Calculated properties

perovskite CaSnO₃(001) with a cubic GaAs(110) overlayer was studied in r2SCAN+rVV10, where its ideal work of separation equals 1.32 J/m2, its minimum interfacial distance equals 1.96 angstrom and its interface dipole (ID) equals 1.16 eV. a two-layer BiSe₂ slab was studied in r2SCAN+rVV10 (remark: this method failed a lab check: work of separation), where its W_sep equals 0.344 J/m2. Within r2SCAN+rVV10, β-Zr₂N₂S(0001) with a cubic CoSi₂(111) overlayer (remark: this method failed a lab check: work of separation) is found to have an ideal work of separation of 2.81 J/m2. Within r2SCAN+rVV10, rhombohedral CuGaO₂(01-12) with a cubic NaBr(100) overlayer is found to have an ideal work of separation of 0.386 J/m2, a minimum interfacial distance of 2.81 angstrom and an interface dipole (ID) of -0.533 eV.